compound  space group  functional  result
Pb3Se2Te  P-6m2  DFT (PBEsol)  unit-cell volume (Z = 2) 446.0 Å³
CsRbS  P42/mmc  DFT (r2SCAN)  unit cell volume (Z = 2) 255.3 Å³
Zn3CoSe4  I-42m  DFT (r2SCAN)  unit cell volume (16 atoms) 359.4 Å³; volume per atom 22.46 Å³
Sr3Bi2S6  R-3m  HSE06+D3  unit-cell volume (hexagonal axes, 33 atoms) 883.6 Å³